Calculated properties

Within r2SCAN, Y3Cu3Sb4 [I-43d] is found to have a largest squared coupling factor of the thickness-shear mode of 3.7 %, a largest transverse piezoelectric stress coefficient e31,f of a film clamped in plane of 0.80 C/m² and a maximum energy harvesting figure of merit e31,f²/ε of 2.3 GPa.